First-principles data

| Crystal | Space group | Theory | Energy above the convex hull [meV per atom] | Crystal binding energy relative to isolated atoms [eV per atom] | Density of states at the Fermi energy [per eV per atom] | Unrenormalized Sommerfeld coefficient γ$_{0}$ [mJ/(mol K²)] | Density ρ [g/cc] |
|---|---|---|---|---|---|---|---|
| Ca$_{3}$YNi$_{8}$ | R3m | r2SCAN | 22 | 4.15 | 0.94 | 26.6 | 6.24 |